Simulation summary

[r²SCAN] AuYOS in P2221: gap slope with pressure = -5.0 meV/GPa, calculated gap slope with log volume = 0.34 eV, calculated least direct gap slope with log volume = 1.74 eV, hydrostatic bulk modulus = 68.0 GPa
[r2SCAN+rVV10] Ta2Tl4S11 in P-1: gap slope with pressure = -75.3 meV/GPa, calculated gap slope with log volume = 1.68 eV, calculated least direct gap slope with log volume = 1.65 eV, hydrostatic bulk modulus = 22.3 GPa
[r²SCAN] half-Heusler NiScSb in F-43m: gap slope with pressure = 4.0 meV/GPa, calculated gap slope with log volume = -0.45 eV, calculated least direct gap slope with log volume = -1.77 eV, hydrostatic bulk modulus = 113 GPa
[r2SCAN+U] MgTi4O8 in P1: gap slope with pressure = -36.6 meV/GPa, calculated gap slope with log volume = 5.16 eV, log moment slope with log volume = 0.34, hydrostatic bulk modulus = 141 GPa
[r²SCAN] CdLiKS2 in P3m1: gap slope with pressure = 86.0 meV/GPa, calculated gap slope with log volume = -3.16 eV, calculated least direct gap slope with log volume = -3.16 eV, hydrostatic bulk modulus = 36.7 GPa
[r2SCAN+U] NbMnBa2O6 in C2/c: gap slope with pressure = -25.1 meV/GPa, calculated gap slope with log volume = 3.56 eV, calculated least direct gap slope with log volume = 3.56 eV, log moment slope with log volume = 0.28, hydrostatic bulk modulus = 142 GPa
[r2SCAN+rVV10] C12H24MgO2 in P-1: gap slope with pressure = 270 meV/GPa, calculated gap slope with log volume = -3.44 eV, calculated least direct gap slope with log volume = -3.12 eV, hydrostatic bulk modulus = 12.7 GPa
[r²SCAN] Ta2La2CaN6 in I4/mmm: gap slope with pressure = -5.0 meV/GPa, calculated gap slope with log volume = 0.71 eV, calculated least direct gap slope with log volume = 0.73 eV, hydrostatic bulk modulus = 144 GPa
[r2SCAN+rVV10] orthorhombic silicon diarsenide: gap slope with pressure = -144 meV/GPa, calculated gap slope with log volume = 2.91 eV, calculated least direct gap slope with log volume = 3.64 eV, hydrostatic bulk modulus = 20.2 GPa
[r2SCAN+U] Sr3YCr2O8 in P1: gap slope with pressure = -18.3 meV/GPa, calculated gap slope with log volume = 2.54 eV, calculated least direct gap slope with log volume = 1.35 eV, log moment slope with log volume = 0.26, hydrostatic bulk modulus = 139 GPa
[r²SCAN] M-fergusonite terbium orthoniobate (remark: 4f levels left out): gap slope with pressure = -7.6 meV/GPa, calculated gap slope with log volume = 1.13 eV, hydrostatic bulk modulus = 149 GPa
[r²SCAN] Pd2SrF8 in C2/m: gap slope with pressure = -23.3 meV/GPa, calculated gap slope with log volume = 0.55 eV, log moment slope with log volume = 0.29, hydrostatic bulk modulus = 23.6 GPa
[r2SCAN+U] NiAg4F6 in P4/mnc: gap slope with pressure = -21.3 meV/GPa, calculated gap slope with log volume = 1.21 eV, calculated least direct gap slope with log volume = 1.21 eV, log moment slope with log volume = 0.00, hydrostatic bulk modulus = 56.8 GPa
[r2SCAN+U] CrCu2Ba2F12 in P-1: gap slope with pressure = -11.3 meV/GPa, calculated gap slope with log volume = 0.74 eV, calculated least direct gap slope with log volume = 0.73 eV, log moment slope with log volume = 0.07, hydrostatic bulk modulus = 65.7 GPa
[r2SCAN+rVV10] CH7CuN9 in C2/c: gap slope with pressure = -72.4 meV/GPa, calculated gap slope with log volume = 1.72 eV, calculated least direct gap slope with log volume = 1.46 eV, log moment slope with log volume = 0.03, hydrostatic bulk modulus = 23.7 GPa
[r²SCAN] RbPdF5 in Imma: gap slope with pressure = 20.2 meV/GPa, calculated gap slope with log volume = -0.58 eV, calculated least direct gap slope with log volume = -0.58 eV, hydrostatic bulk modulus = 28.5 GPa
[r²SCAN] Zn4RuTi in F-43m: gap slope with pressure = -1.4 meV/GPa, calculated gap slope with log volume = 0.22 eV, calculated least direct gap slope with log volume = -0.08 eV, hydrostatic bulk modulus = 159 GPa
[r2SCAN+U] CoSO4 in Pnma: gap slope with pressure = -8.7 meV/GPa, calculated gap slope with log volume = 0.70 eV, calculated least direct gap slope with log volume = 0.72 eV, log moment slope with log volume = 0.04, hydrostatic bulk modulus = 80.7 GPa
[r²SCAN] Cs3NaMo2O8 in P-3m1: gap slope with pressure = -9.0 meV/GPa, calculated gap slope with log volume = 0.24 eV, calculated least direct gap slope with log volume = -0.03 eV, hydrostatic bulk modulus = 26.9 GPa
[r²SCAN] Ca3Ge2As4 in P21/c: gap slope with pressure = -44.5 meV/GPa, calculated gap slope with log volume = 2.27 eV, calculated least direct gap slope with log volume = 2.13 eV, hydrostatic bulk modulus = 51.0 GPa
[r²SCAN] Zr2N2Te in Immm: gap slope with pressure = 30.9 meV/GPa, calculated gap slope with log volume = -3.57 eV, calculated least direct gap slope with log volume = -3.32 eV, hydrostatic bulk modulus = 116 GPa
[r2SCAN+rVV10] Ga4HgSb4Te in R3m: gap slope with pressure = 120 meV/GPa, calculated gap slope with log volume = -6.36 eV, calculated least direct gap slope with log volume = -6.36 eV, hydrostatic bulk modulus = 52.9 GPa
[r2SCAN+rVV10] ordered Mg0.5Hg0.5Te in R3m: gap slope with pressure = 66.7 meV/GPa, calculated gap slope with log volume = -2.71 eV, calculated least direct gap slope with log volume = -2.71 eV, hydrostatic bulk modulus = 40.6 GPa
[r²SCAN] Cu3Ho3Sb4 in I-43d (remark: 4f levels left out): gap slope with pressure = -0.9 meV/GPa, calculated gap slope with log volume = 0.08 eV, calculated least direct gap slope with log volume = -0.63 eV, hydrostatic bulk modulus = 85.2 GPa